According to OFR2, Fe₇MnTa₄Hf₄ in P4̄3m (remark: another spin order may be lower) has a total spin moment per formula unit of 2.84 μB. According to DFT (r2SCAN), Mn5Co6Al in Cmmm has a net magnetic moment of 20.02 μB per formula unit. According to DFT (PBEsol), PbHgPd₃S₂ in R3̄m has a total magnetic moment per formula unit of 0.00 Bohr magnetons. At the DFT (r2SCAN) level, Bi₂Sn₆Cu₅Ni₂ in P3̄m1 shows a total spin moment of 0.00 μB/formula unit. At the TASK level, Ni₃Pt₄Pd in I4/mmm (remark: doubtful; another spin order may be lower) shows a total magnetic moment per formula unit of 4.57 μB. At the r2SCAN+U+rVV10 level, MnIn5I7 in Cm shows a magnetic moment of 5.00 μB/formula unit. According to DFT (r2SCAN), Mn₈Nb₃Hf in Cm has a magnetic moment of 0.00 μB per formula unit. At the r2SCAN+rVV10 level, Sn₂ZnCdSb₄ in I4̄ shows a magnetic moment per formula unit of 0.00 μB. At the r2SCAN+rVV10 level, Sr2EuAsCl3 in P4/mmm shows a total magnetic moment per formula unit of 0.00 μB. At the DFT (PBEsol) level, Ni₂Co₅ in C2/m shows a net moment of 9.36 μB/formula unit. According to DFT (r2SCAN), TmAlO3 in P63/mmc (remark: 4f moments left out) has a magnetic moment per formula unit of 0.00 μB. At the DFT (PBEsol) level, MnZnO₂ in P4mm (remark: another spin order may be lower) shows a total magnetic moment per formula unit of 3.76 μB. At the r2SCAN+rVV10 level, AlZn₄AuAgPd₃ in P4mm shows a magnetic moment per formula unit of 0.00 μB. According to mBJ, RbIrF₆ (rubidium hexafluoroiridate(V)) in R3̄m (remark: other calculations of this phase find no net moment) has a total spin moment of 2.0 μB per formula unit. At the DFT (PBEsol) level, D019 GaFe₃ shows a net moment per formula unit of 6.31 μB. At the DFT (r2SCAN) level, Sn₂V₂Ti₇C₇N in P3m1 (remark: the magnetic order is undecided) shows a magnetic moment per formula unit of 0.88 μB.